Computed values

- monoclinic Ag1 At1 Cd26 Se26 (Cm): HSEsol volume of the conventional unit cell (108 atoms) 3052 Å³
- rhombohedral Ca3 In3 Mg1 Sr1 (R3m): PET-OMat-S (machine-learned potential) volume of the conventional unit cell (hexagonal axes) 730.0 Å³, number of atoms in the cell 24